DFT results

DFT (r2SCAN) gives orthorhombic AgNb2O6 (I222) a unit cell volume of 459.0 Å³, a number of atoms in the cell of 36 and a volume per atom of 12.75 Å³.

r2SCAN+rVV10 predicts that orthorhombic BaNiSi (Cmce) has a unit cell volume (Z = 8) of 574.7 Å³ and a volume per atom of 23.94 Å³.